Calculated properties

V(OH)Cl (R3m, #160) by r²SCAN+U+rVV10 -> electric field gradient Vzz at Cl 2.82 ×10²¹ V/m², (Vxx − Vyy)/Vzz at the Cl site 0.14, magnitude of CQ(Cl) 5.57 MHz, highest-frequency Cl NQR line 2.79 MHz
(001)-oriented Ca4Sn2N surface (I4_1/amd, #141), 7.2-Å-thick slab by DFT (LDA) -> work function Φ 3.04 eV
La8FeAg2 (C2/m) by DFT-r2SCAN -> E_form -0.03 eV atom⁻¹
Fe2Bi2O7 (C2/m, #12) by DFT-PBEsol -> average volume per atom 15.5 Å³ per atom
CoNiAu2Sn8 (Cmmm, #65) by DFT-PBEsol -> density of states within about 0.4 eV of the Fermi energy 0.479 states/eV per atom, relative energy E_rel (reference: I4/mmm ordering) -1.137 meV/atom
MnIn2AlSe6 (C2/c, #15) by r²SCAN+rVV10 -> average volume per atom 24.3 Å³ per atom
bilayer with ZrSeS on top of hafnium disulfide by r²SCAN+rVV10 -> areal binding energy 13.6 meV/Å^2, vdW gap width 3.33 Å, interfacial dipole shift 0.00675 eV
CsAlP2Se4S3 (C2, #5) by r²SCAN+rVV10 -> b-axis hole effective mass 2.4 m_e, m*h (∥ [10−1]) 3.7 m_e, hole mass 13° off [101] 8.0 m_e
Y6WO12 (R-3, #148) by DFT-r2SCAN -> separation between the self-trapped electron level and the bottom of the conduction band 1.84 eV, electron self-trapping energy 0.87 eV
Sm2SeCl4 (C2/c) by r²SCAN+rVV10 -> electron density-of-states effective mass 7.7 m_e, effective density of states for electrons at T = 300 K 5.4e+20 cm^-3, energy difference between the first and second conduction bands 0.00 eV, valence-band hole effective mass 2.1 m_e, DOS effective mass m*_DOS (holes) 6.2 m_e, hole effective density of states (Nv) at 300 K 3.9e+20 cm^-3
monazite-type BiPO4 (P21/c) by r²SCAN shifted to the HSE06 gap -> RI (λ = 589 nm, ⊥ ab plane) 2.02, refractive index at 589 nm for light polarized along b 2.02, a-axis refractive index at 589 nm 2.07
NaGaPH (P3m1) by DFT-r2SCAN -> Pugh's ratio B/G 1.37, longitudinal sound velocity 5.17 km/s, vt 3.14 km/s, mean sound velocity vm 3.47 km/s, θ_Debye 400 K, minimum lattice thermal conductivity 0.95 W m-1 K-1
Ba4PdCu3 (Pmm2) by DFT-r2SCAN -> stiffness coefficient c44 11.4 GPa, stiffness coefficient c55 13.1 GPa, stiffness coefficient c66 12.0 GPa
K2AlH5 (P4/mmm, #123) by DFT-HSE06 -> calculated Eg 3.29 eV
pyrite-type CdS2 (Pa-3, #205) by DFT-r2SCAN -> r2SCAN gap without SOC 1.59 eV
(001)-oriented Ba2SrTi2O7 surface (I4/mmm, #139) by r²SCAN+rVV10 -> E_vac − E_VBM 3.41 eV
Ta4NbOs3 (Pmmm, #47) by RPBE (remark: −0.95 eV on another face) -> H adsorption energy (RPBE) -0.71 eV
HfTe5 (Cmcm, #63) by r²SCAN+rVV10 -> g(EF) 0.034 per eV per atom
MgMnRh2C (P4/mmm, #123) by r²SCAN + spin-orbit coupling -> magnetocrystalline anisotropy K -1.14 MJ/m³, magnetic anisotropy energy (MAE) -0.46 meV per magnetic atom
Lu(SeO3)F (P2_1/m, #11), F on the O site, 2e site at (0.08, 0.25, 0.47), most favorable growth conditions for the defect by r²SCAN with HSE06 band edges -> formation energy ΔEf with the Fermi level at the center of the bandgap 1.42 eV
Na6MgS4 (P6_3mc, #186), P substitutional on S, 2b site (1/3, 2/3, 0.06) by r²SCAN with HSE06 band edges -> E(0/-) - E_VBM 1.88 eV, E_CBM - E(0/-) 1.68 eV
LaNi4P12 (Im-3, #204) by DFT-r2SCAN -> abs. cross section per particle volume (small sphere in water, 400–700 nm) 13 μm²/μm³, abs. cross section per particle volume (small sphere in water, 700–1350 nm) 5.5 μm²/μm³
NiAl2O4 (I41/amd), Sn substituting for Ni, 1 in 4 by HSE03 -> total magnetization of the cell 4.094 μ_B, maximum site-projected spin moment 1.685 μ_B
In3AlP4 (P-43m, #215) by r²SCAN + spin-orbit coupling -> S_undoped(900 K) with DOS scattering -891 μV/K
La2RhIr3 (R-3m) by DFT-r2SCAN -> hyperbolic bandwidth 0.00 eV, average interband contribution to Im(ε) in the 800–2500 nm range 63
LaCuNb2O7Cl (Pbam, #55) by r²SCAN+U -> energy above hull (E_hull) 31 meV/atom, density 5.01 g/cm³
Hf4Zr15N20 (P-3m1, #164) by DFT-r2SCAN -> total magnetic moment per atom 0.00 μ_B/atom
Sr2Cu2PuS5 (C2/m, #12) by DFT-r2SCAN -> Pu-site μ_spin magnitude (incl. SOC) 3.92 μ_B, total spin moment (SOC included) 3.85 μB per formula unit
MnFePb2 (P4/mmm, #123) by WC (remark: doubtful: it includes the strain energy of another functional's geometry) -> E_form 0.64 eV atom⁻¹
InVO4 (I4_1/a, #88), sheared by +4.5% between the [100] and [001] axes by DFT-r2SCAN -> total energy per atom referenced to zero strain 2.360 meV/atom, shear stress 1.503 GPa
Hg2Ge2AsP3 (C2, #5), free holes by r²SCAN + spin-orbit coupling (remark: The undoped crystal's own electrons and holes change the coefficient by 10 μV/K or more up to 10¹⁸ per cm³ at 300 K, up to 10¹⁹ at 600 K and up to 10¹⁹ at 900 K, and the second set's often at heavier doping and lower temperature too. Those values, of which some even have their sign reversed, hang on the gap, and on giving electrons and holes the same relaxation time. r2SCAN usually makes a gap too narrow. HSE06 gives these bands a gap of 0.49 eV) -> Seebeck coefficient S at T = 600 K and doping concentration 1e+18 cm⁻³ -11 μV/K, Seebeck coefficient S at T = 600 K and doping concentration 1e+19 cm⁻³ 259 μV/K, Seebeck coefficient S at T = 600 K and doping concentration 1e+20 cm⁻³ 169 μV/K, Seebeck coefficient S at T = 600 K and doping concentration 1e+21 cm⁻³ 79 μV/K
Y6PdBi2 (P-62m, #189) by DFT-r2SCAN -> density of states within about 0.2 eV of the Fermi energy 1.332 states/eV per atom